First-principles data

[DFT (r2SCAN)] TiTe5 (No. 65) (remark: another spin order may be lower): total magnetic moment = 1.32 μB per formula unit